formula; space group; case; theory; remark; lowest optical phonon at the zone centre (negative if imaginary) [cm⁻¹]
hexagonal Zn₃Pd₂Sc; P6/mmm; -; HSE06; -; 32.94
tetragonal Pt₂Mo₅Nb; P4̄m2; -; PBEsol; -; 73.62
KIrTe2; P-3m1; -; PBEsol; -; 89.68
Pb3ZnTe4; R-3m; -; PBEsol; -; 26.28
monoclinic AlGaB₂P₄; Pm; biaxial ε∥ = -0.8%, (100) plane; PBEsol; -; 72.13
tetragonal CoRhYP₂; I4̄m2; -; r²SCAN; not the ground state; 122.4
rhombohedral ZnCd₂BeSe₄; R3m; -; PBEsol; -; 27.56
orthorhombic CrMo₆Ta; Cmmm; -; HSE06; -; 125.5